## CuZn2AlS4 in I-42m
r²SCAN results
50 K vibrational entropy: 21.6 J/(mol K)
100 K vibrational entropy: 68.8 J/(mol K)
200 K vibrational entropy: 156.0 J/(mol K)
298 K vibrational entropy: 222.4 J/(mol K)
600 K vibrational entropy: 352.8 J/(mol K)
1000 K vibrational entropy: 452.8 J/(mol K)

## Cu4CoGe2S7 in C2
r²SCAN results
50 K vibrational entropy: 42 J/(mol K)
100 K vibrational entropy: 133 J/(mol K)
200 K vibrational entropy: 294 J/(mol K)
298 K vibrational entropy: 413 J/(mol K)
600 K vibrational entropy: 644 J/(mol K)
1000 K vibrational entropy: 819 J/(mol K)

## Cu2Ga2Se3S in C2
r²SCAN results
50 K vibrational entropy: 33.6 J/(mol K)
100 K vibrational entropy: 97.6 J/(mol K)
200 K vibrational entropy: 203.2 J/(mol K)
298 K vibrational entropy: 275.2 J/(mol K)
600 K vibrational entropy: 409.6 J/(mol K)
1000 K vibrational entropy: 510.4 J/(mol K)

## half-Heusler yttrium platinum antimonide (YPtSb)
r²SCAN results
50 K vibrational entropy: 15.0 J/(mol K)
100 K vibrational entropy: 45.0 J/(mol K)
200 K vibrational entropy: 89.1 J/(mol K)
298 K vibrational entropy: 117.3 J/(mol K)
600 K vibrational entropy: 168.6 J/(mol K)
1000 K vibrational entropy: 206.7 J/(mol K)

## sodium hydrogen phosphoramidate (NaPO3NH3) in P6_3
r²SCAN results
50 K vibrational entropy: 6.3 J/(mol K)
100 K vibrational entropy: 27.9 J/(mol K)
200 K vibrational entropy: 74.7 J/(mol K)
298 K vibrational entropy: 115.2 J/(mol K)
600 K vibrational entropy: 209.7 J/(mol K)
1000 K vibrational entropy: 297.9 J/(mol K)

## CaY2O4 in Cmcm
r²SCAN results
50 K vibrational entropy: 9.1 J/(mol K)
100 K vibrational entropy: 35.0 J/(mol K)
200 K vibrational entropy: 97.3 J/(mol K)
298 K vibrational entropy: 149.8 J/(mol K)
600 K vibrational entropy: 259.7 J/(mol K)
1000 K vibrational entropy: 346.5 J/(mol K)

## tetragonal molybdenum monoboride (MoB)
r²SCAN results
50 K vibrational entropy: 0.8 J/(mol K)
100 K vibrational entropy: 5.8 J/(mol K)
200 K vibrational entropy: 19.6 J/(mol K)
298 K vibrational entropy: 32.4 J/(mol K)
600 K vibrational entropy: 61.8 J/(mol K)
1000 K vibrational entropy: 85.8 J/(mol K)
experimental value: standard entropy 25.3 J/(mol K) (tetragonal, 298 K)

## CaGeF in R-3m
r²SCAN results
50 K vibrational entropy: 6.3 J/(mol K)
100 K vibrational entropy: 24.9 J/(mol K)
200 K vibrational entropy: 61.5 J/(mol K)
298 K vibrational entropy: 87.9 J/(mol K)
600 K vibrational entropy: 138.0 J/(mol K)
1000 K vibrational entropy: 175.8 J/(mol K)

## lithium scandium diphosphate (LiScP2O7) in P2_1
r²SCAN results
50 K vibrational entropy: 9 J/(mol K)
100 K vibrational entropy: 36 J/(mol K)
200 K vibrational entropy: 104 J/(mol K)
298 K vibrational entropy: 166 J/(mol K)
600 K vibrational entropy: 311 J/(mol K)
1000 K vibrational entropy: 438 J/(mol K)

## BaLa2(TeO6)(O2) in P-1
r²SCAN results
50 K vibrational entropy: 35 J/(mol K)
100 K vibrational entropy: 96 J/(mol K)
200 K vibrational entropy: 206 J/(mol K)
298 K vibrational entropy: 294 J/(mol K)
600 K vibrational entropy: 479 J/(mol K)
1000 K vibrational entropy: 625 J/(mol K)

## monoclinic disilver carbonate (Ag2CO3)
r²SCAN results
50 K vibrational entropy: 27.0 J/(mol K)
100 K vibrational entropy: 64.8 J/(mol K)
200 K vibrational entropy: 121.2 J/(mol K)
298 K vibrational entropy: 160.8 J/(mol K)
600 K vibrational entropy: 243.0 J/(mol K)
1000 K vibrational entropy: 312.6 J/(mol K)
experimental value: standard entropy 167 J/(mol K) (monoclinic, 298 K)

## Ti3InN in Pm-3m
r²SCAN results
50 K vibrational entropy: 8.5 J/(mol K)
100 K vibrational entropy: 35.0 J/(mol K)
200 K vibrational entropy: 88.0 J/(mol K)
298 K vibrational entropy: 128.0 J/(mol K)
600 K vibrational entropy: 208.0 J/(mol K)
1000 K vibrational entropy: 270.0 J/(mol K)

## calcium metagermanate garnet (CaGeO3)
r²SCAN results
50 K vibrational entropy: 3.5 J/(mol K)
100 K vibrational entropy: 17.5 J/(mol K)
200 K vibrational entropy: 54.5 J/(mol K)
298 K vibrational entropy: 87.5 J/(mol K)
600 K vibrational entropy: 161.0 J/(mol K)
1000 K vibrational entropy: 221.5 J/(mol K)
experimental value: CaGeO3 (triclinic, P-1): standard entropy 87.4 J/(mol K) (298 K)

## FeSi-type osmium monosilicide (OsSi)
r²SCAN results
50 K vibrational entropy: 3.6 J/(mol K)
100 K vibrational entropy: 13.6 J/(mol K)
200 K vibrational entropy: 34.0 J/(mol K)
298 K vibrational entropy: 50.0 J/(mol K)
600 K vibrational entropy: 82.2 J/(mol K)
1000 K vibrational entropy: 107.0 J/(mol K)

## SrZn2Sb2 in P-3m1
r2SCAN+rVV10 results
50 K vibrational entropy: 34.0 J/(mol K)
100 K vibrational entropy: 89.0 J/(mol K)
200 K vibrational entropy: 165.0 J/(mol K)
298 K vibrational entropy: 212.5 J/(mol K)
600 K vibrational entropy: 298.5 J/(mol K)
1000 K vibrational entropy: 362.0 J/(mol K)

## Cu2BeSnTe4 in I-4
r2SCAN+rVV10 results
50 K vibrational entropy: 48.8 J/(mol K)
100 K vibrational entropy: 124.0 J/(mol K)
200 K vibrational entropy: 232.8 J/(mol K)
298 K vibrational entropy: 304.8 J/(mol K)
600 K vibrational entropy: 439.2 J/(mol K)
1000 K vibrational entropy: 540.0 J/(mol K)

## LaCo2Ge2 in I4/mmm
r²SCAN results
50 K vibrational entropy: 14.5 J/(mol K)
100 K vibrational entropy: 53.5 J/(mol K)
200 K vibrational entropy: 119.5 J/(mol K)
298 K vibrational entropy: 165.0 J/(mol K)
600 K vibrational entropy: 249.0 J/(mol K)
1000 K vibrational entropy: 312.5 J/(mol K)

## PaPt5 in F-43m
r²SCAN results
50 K vibrational entropy: 55.8 J/(mol K)
100 K vibrational entropy: 126.0 J/(mol K)
200 K vibrational entropy: 217.2 J/(mol K)
298 K vibrational entropy: 274.2 J/(mol K)
600 K vibrational entropy: 377.4 J/(mol K)
1000 K vibrational entropy: 453.6 J/(mol K)

## BaAg2GeSe3S in P1
r2SCAN+rVV10 results
50 K vibrational entropy: 68.0 J/(mol K)
100 K vibrational entropy: 151.2 J/(mol K)
200 K vibrational entropy: 265.6 J/(mol K)
298 K vibrational entropy: 339.2 J/(mol K)
600 K vibrational entropy: 475.2 J/(mol K)
1000 K vibrational entropy: 576.8 J/(mol K)

## Li2CoCl4 in P2/m
r2SCAN+U results
50 K vibrational entropy: 16.8 J/(mol K)
100 K vibrational entropy: 63.7 J/(mol K)
200 K vibrational entropy: 151.9 J/(mol K)
298 K vibrational entropy: 214.9 J/(mol K)
600 K vibrational entropy: 331.8 J/(mol K)
1000 K vibrational entropy: 420.0 J/(mol K)

## Cd3PCl3 in P-3m1
r2SCAN+rVV10 results
50 K vibrational entropy: 53.2 J/(mol K)
100 K vibrational entropy: 121.1 J/(mol K)
200 K vibrational entropy: 218.4 J/(mol K)
298 K vibrational entropy: 282.1 J/(mol K)
600 K vibrational entropy: 400.4 J/(mol K)
1000 K vibrational entropy: 488.6 J/(mol K)

## Au in Fm-3m
r²SCAN results
50 K vibrational entropy: 11.2 J/(mol K)
100 K vibrational entropy: 24.7 J/(mol K)
200 K vibrational entropy: 40.8 J/(mol K)
298 K vibrational entropy: 50.6 J/(mol K)
600 K vibrational entropy: 67.9 J/(mol K)
1000 K vibrational entropy: 80.6 J/(mol K)
experimental value: standard entropy 11.4 cal/(mol K) (298 K, third-law calorimetry)

## HfCoAs in Pnma
r²SCAN results
50 K vibrational entropy: 6.9 J/(mol K)
100 K vibrational entropy: 28.2 J/(mol K)
200 K vibrational entropy: 66.6 J/(mol K)
298 K vibrational entropy: 93.6 J/(mol K)
600 K vibrational entropy: 144.0 J/(mol K)
1000 K vibrational entropy: 181.8 J/(mol K)

## Li4TlF7 in F-43m
r²SCAN results
50 K vibrational entropy: 26 J/(mol K)
100 K vibrational entropy: 80 J/(mol K)
200 K vibrational entropy: 186 J/(mol K)
298 K vibrational entropy: 274 J/(mol K)
600 K vibrational entropy: 460 J/(mol K)
1000 K vibrational entropy: 607 J/(mol K)